compound & symmetry & theory & states at the Fermi level [per eV per atom] \\
\hline
Sc10As3Se3 & P-62m & DFT (r2SCAN) & 0.47 \\